{"formula": "Cd₂Sn₂P₃Sb", "sg": "C2", "xc": "r²SCAN-L", "volume of the conventional unit cell (16 atoms) [Å³]": 444.1}
{"formula": "Nb₂TaMo intermetallic", "sg": "C2/m", "xc": "PET-MAD-S 1.6 (machine-learned potential)", "unit-cell volume (Z = 2) [Å³]": 139.8}
{"formula": "magnesium molybdenum oxide MgMo₂O₅", "sg": "Cmcm", "xc": "r²SCAN+U", "cell volume [Å³]": 402.6, "number of atoms in the cell": 32, "volume per atom [Å³]": 12.58}
{"formula": "Cd4Ge4As7P", "sg": "R3m", "xc": "PET-OMAD-S (machine-learned potential)", "volume of the unit cell (hexagonal axes, 48 atoms) [Å³]": 1216}
{"formula": "Zn₂SSe", "sg": "Pmn2₁", "xc": "PBEsol", "volume of the conventional unit cell [Å³]": 165.9, "number of formula units Z": 2}
{"formula": "HInSe₂", "sg": "R3m", "xc": "PBEsol", "unit cell volume (hexagonal axes) [Å³]": 280.8, "number of atoms in the cell": 12, "volume per atom [Å³]": 23.40}
{"formula": "Ti₃Pt₄ intermetallic", "sg": "I4/mmm", "xc": "HSE06", "unit cell volume [Å³]": 221.2, "number of formula units Z": 2}
{"formula": "Rh3Pt", "sg": "Pm-3m", "xc": "PBEsol", "cell volume V [Å³]": 55.42, "number of formula units Z": 1}
{"formula": "Mg2Hg3Zn2Te7", "sg": "R3m", "xc": "PBEsol", "volume of the unit cell (hexagonal axes, 42 atoms) [Å³]": 1358}
{"formula": "Zr₂Co₂FeNi intermetallic", "sg": "C2/m", "xc": "HSE06", "remark": "doubtful", "volume of the conventional unit cell (Z = 2) [Å³]": 179.1}
{"formula": "cadmium tantalum vanadium oxide CdTaVO₆", "sg": "Cm", "xc": "PBEsol", "volume of the conventional unit cell (Z = 2) [Å³]": 225.7}
{"formula": "wurtzite gallium phosphide", "sg": "P6₃mc", "xc": "PBEsol", "cell volume V (Z = 2) [Å³]": 80.26}
{"formula": "MgAg₂SnSSe₃", "sg": "Cm", "xc": "HSE06", "unit cell volume (Z = 2) [Å³]": 426.8}
{"formula": "Ca2Rh2Fe2As3P", "sg": "C2", "xc": "SevenNet-l3i5 (machine-learned potential)", "cell volume [Å³]": 333.3, "number of formula units Z": 2}
{"formula": "Li2SrOsCl8", "sg": "P-1", "xc": "r²SCAN+rVV10", "unit cell volume [Å³]": 287.0, "number of atoms in the cell": 12}
{"formula": "HfZrTi₂Ge₄Si₄", "sg": "C222", "xc": "PET-OMAD-S (machine-learned potential)", "unit cell volume (24 atoms) [Å³]": 378.3}
{"formula": "Au₂HgSiSSe₃", "sg": "Cm", "xc": "r2SCAN", "cell volume V (Z = 2) [Å³]": 406.3, "volume per atom [Å³]": 25.39}
{"formula": "FeNi₁₄Rh intermetallic", "sg": "Amm2", "xc": "r2SCAN", "unit-cell volume (32 atoms) [Å³]": 348.8}
{"formula": "ZrCuSn intermetallic", "sg": "Pnma", "xc": "PBEsol", "cell volume V [Å³]": 217.9, "number of formula units Z": 4}
{"formula": "Li₃Bi (lithium bismuthide)", "sg": "R-3m", "xc": "r2SCAN", "cell volume (hexagonal axes) [Å³]": 1166, "number of formula units Z": 15, "volume per atom [Å³]": 19.44}
{"formula": "TiGeO₄", "sg": "I-4m2", "xc": "SG4", "volume of the conventional unit cell [Å³]": 132.6, "number of formula units Z": 2}
{"formula": "γ-titanium aluminide", "sg": "P4/mmm", "xc": "r2SCAN", "cell volume V [Å³]": 32.11, "number of formula units Z": 1}
{"formula": "C14 ScOs₂", "xc": "PET-MAD (a learned potential that was trained on r²SCAN), at its own relaxed structure and not DFT's", "unit-cell volume (12 atoms) [Å³]": 197.6, "volume per atom [Å³]": 16.47}
{"formula": "Mn2CrO5", "sg": "P2/c", "xc": "r²SCAN+U", "unit cell volume [Å³]": 319.7, "number of atoms in the cell": 32, "volume per atom [Å³]": 9.990}
{"formula": "Ag2SiSeTe2", "sg": "Cmc21", "xc": "r2SCAN", "cell volume V (24 atoms) [Å³]": 681.0}
{"formula": "zinc mercury telluride ZnHgTe₂", "sg": "R3m", "xc": "PBE", "unit-cell volume (hexagonal axes) [Å³]": 394.3, "number of formula units Z": 3}
{"formula": "indium scandium selenide InScSe₃", "sg": "P6₃/mmc", "xc": "PET-OMat-S (machine-learned potential)", "unit cell volume (Z = 2) [Å³]": 273.8}
{"formula": "Ba2ZnS3", "sg": "Pnma", "xc": "PBEsol", "unit cell volume [Å³]": 616.8, "number of atoms in the cell": 24}
{"formula": "indium gallium aluminum nitride In₂GaAlN₄", "sg": "Cm", "xc": "SevenNet-l3i5 (machine-learned potential)", "cell volume [Å³]": 215.7, "number of formula units Z": 2}
{"formula": "TaB", "sg": "Cmcm", "xc": "PBEsol", "unit cell volume [Å³]": 88.80, "number of formula units Z": 4}
{"formula": "ScNi₄Rh intermetallic", "sg": "F-43m", "xc": "PBEsol", "unit-cell volume (24 atoms) [Å³]": 294.2}
{"formula": "Ta₂O₅ (tantalum pentoxide)", "sg": "I4/mmm", "xc": "PET-OMat-S (machine-learned potential)", "unit-cell volume [Å³]": 269.8, "number of atoms in the cell": 14, "volume per atom [Å³]": 19.27}